{"formula": "ordered FeGa0.5Al0.5", "sg": "No. 123", "xc": "DFT (r2SCAN)", "modulus of rigidity (G) [GPa]": 80.7, "E-modulus [GPa]": 203, "Poisson coefficient": 0.26, "mass per unit volume [g/cm^3]": 6.77, "B [GPa]": 141, "elastic anisotropy index Aᵁ": 1.5}
{"formula": "Zn2(TeO3)F2", "sg": "Pnma", "case": "at 300 K", "xc": "DFT (r2SCAN)", "median mean free path of heat-carrying phonons [nm]": 18, "median phonon group velocity (heat-carrying modes) [km/s]": 2.4, "median relaxation time τ of the heat carriers [ps]": 6.9}
{"formula": "YbIn3", "sg": "No. 221", "xc": "PBE0", "θD [K]": 210}
{"formula": "MgCd2ZnO4", "sg": "Imma", "case": "O vacancy, site 8i at 0.23 0.25 0.49, in the growth that favours it most", "xc": "r2SCAN with HSE06 band edges", "remark": "further charges may be stable", "defect formation energy ΔHD,q (q = +2, EF = EV) [eV]": -2.39, "defect formation energy ΔHD,q (q = +1, EF = EV) [eV]": -0.66, "defect formation energy ΔHD,q (q = 0, EF = EV) [eV]": 1.18}
{"formula": "MgMnF5", "sg": "No. 2", "xc": "r2SCAN+U", "number of 3d electrons per manganese atom in filled states": 4.7, "occupied Mn 3d band center relative to the valence band maximum [eV]": -3.43, "number of 2p electrons per fluorine atom in filled states": 5.7, "occupied F 2p band center relative to the valence band maximum [eV]": -3.52}
{"formula": "Fe5Rh", "sg": "P4/mmm", "xc": "DFT (r2SCAN)", "density of states at the Fermi level [per eV per atom]": 0.47}
{"formula": "SrZnSi", "sg": "No. 187", "xc": "hybrid DFT (HSE06)", "atomic volume [Å³ per atom]": 24.3}
{"formula": "VW3B4", "sg": "Pmm2", "xc": "DFT (r2SCAN)", "stiffness coefficient c44 [GPa]": 246, "stiffness coefficient c55 [GPa]": 221, "stiffness coefficient c66 [GPa]": 278}